Computed values

- Fe4PtPd3 [P4/mmm], on the lattice of Fe4CoPd3: DFT-r2SCAN mean distance to the nearest neighbour 2.611 Å, mean distance from the Pt site to its 12 nearest neighbours 2.660 Å
- Pb2ReF8 [P-1]: r2SCAN+rVV10 nearest neighbours (Re–F) 1.95 Å, nearest neighbours (Pb–F) 2.30 Å
- AlTaO4 [Pnc2], at 600 K: DFT-r2SCAN lattice thermal conductivity 4.0 W/(m K), isotopically pure lattice thermal conductivity 4.0 W/(m K), lattice thermal conductivity in 100 nm grains 3.2 W/(m K), lattice thermal diffusivity 1.1 mm²/s, isochoric heat capacity 3.70 MJ/(m³ K), heat capacity weighted anharmonic linewidth percent of frequency 4.5
- tetragonal CaIrPtAl2 [P4/nmm, no. 129]: DFT-r2SCAN states at Fermi level with spin-orbit coupling 0.35 per eV per atom, cohesive energy with spin-orbit coupling 5.14 eV/atom